{"formula": "BiEuLi", "sg": "Pnma", "xc": "r2SCAN+rVV10", "magnitude of the spin contribution to the europium magnetic moment in the presence of SOC [Bohr magnetons]": 6.89, "total spin moment M_spin with spin–orbit coupling (SOC) [μB per formula unit]": 6.99}
{"formula": "TiCs₂I₄", "sg": "Fmmm", "xc": "r2SCAN+U+rVV10", "magnitude of the spin contribution to the titanium magnetic moment in the presence of SOC [Bohr magnetons]": 1.70}
{"formula": "GaFeIr₂", "sg": "Fm-3m", "xc": "r²SCAN", "magnitude of the spin contribution to the iridium magnetic moment in the presence of SOC [Bohr magnetons]": 0.56, "magnitude of the spin contribution to the iron magnetic moment in the presence of SOC [Bohr magnetons]": 3.38, "total spin moment M_spin with spin–orbit coupling (SOC) [μB per formula unit]": 4.49}
{"formula": "Ta2Co2Pd", "sg": "P4/mbm", "xc": "r²SCAN", "magnitude of the spin contribution to the cobalt magnetic moment in the presence of SOC [Bohr magnetons]": 0.56}